Computed values

Mg1 O4 V2 (Cmcm), non-spin-polarized by BEEF-vdW → D(E) averaged from about 0.4 eV below to about 0.4 eV above EF 0.655 states/eV per atom
Bi2O2S (bismuth oxysulphide) (P-3m1) by r²SCAN shifted to the HSE06 gap with spin–orbit coupling → computed absorption edge offset above Eg 0.25 eV, photon energy hν at the 10 per micron onset of direct absorption 2.59 eV, α_dir(589 nm) 0.84 per μm, ideal solar cell efficiency η (thickness L = 0.5 μm, direct absorption) 17.1 %
KC6OF5·2H2O (C2/c) by r²SCAN+rVV10 shifted to the HSE06 gap → refractive index at 589 nm in a direction 66° from the a axis 1.43, refractive index at 589 nm at 23° to the c axis 1.70, nb(589 nm) 1.77
LaPd3Ga (Imma) by r²SCAN → plasma frequency ωp 3.63 eV, root mean square (RMS) electron velocity on the Fermi surface 4.85 ×10⁵ m/s, bulk resistivity × electron mean free path 19.0 ×10⁻¹⁶ Ω m², ωp,min 2.90 eV, maximum plasma energy ħω_p 4.35 eV, ρλ along the most favorable axis 13.2 ×10⁻¹⁶ Ω m²
Bi1 Cd1 I1 Sr1 (R-3m) by r²SCAN+rVV10 → electric field gradient Vzz at Bi -2.83 ×10²¹ V/m², EFG asymmetry parameter η at the Bi site 0.00, Bi quadrupolar coupling constant CQ (absolute value) 28.9 MHz, highest nuclear quadrupole resonance frequency of bismuth 4.81 MHz, electric field gradient Vzz at I -3.22 ×10²¹ V/m², EFG asymmetry parameter η at the I site 0.00
Ga5 Ir2 (C2/c) by r²SCAN → imaginary dielectric function ε2 (interband only) at 3 eV 19, imaginary dielectric function ε2 (interband only) at 5 eV 12
Rb1 Si1 Te3 (P-1) by r²SCAN+rVV10 → computed min. direct gap 1.32 eV, computed Eg^SOC 1.26 eV
C1 V2 (P-3m1), -1.2% [11-20] uniaxial strain by PET-MAD-S 1.6 (machine-learned potential) → lowest optical-branch frequency at the BZ center (negative for an imaginary mode) 229.1 cm⁻¹
wurtzite aluminium nitride (P6_3mc), (V_N–Zr_Al) defect complex by HSE → association energy (isolated defects minus complex) for (Zr_Al-V_N)••• from Zr_Al• + V_N•• -0.68 eV, association energy (isolated defects minus complex) for (Zr_Al-V_N)•• from Zr_Al• + V_N• -0.29 eV, association energy (isolated defects minus complex) for (Zr_Al-V_N)• from Zr_Al• + V_N× 1.26 eV, association energy (isolated defects minus complex) for (Zr_Al-V_N)× from Zr_Al× + V_N× 2.57 eV, association energy (isolated defects minus complex) for (Zr_Al-V_N)′ from Zr_Al× + V_N′ 3.14 eV, association energy (isolated defects minus complex) for (Zr_Al-V_N)′′ from Zr_Al′ + V_N′ 3.55 eV
Ba3 O9 Ti2 Zr1 (P-3m1) by SevenNet-0 (machine-learned potential) → average volume per atom 13.8 Å^3/atom
Mo1 Nb1(010) surface (Cmmm), sites: 2 by the study of adsorption in the RPA (on RPBE's orbitals and structures) → RPA energy of atop CO relative to its most stable non-atop site 0.40 eV
Mg1 N2 Pa2 Sb2 (C2/m) by r²SCAN → average Bader charge of Pa 2.18 e, average Bader charge of Mg 1.67 e, average Bader charge of Sb -1.34 e, average Bader charge of N -1.68 e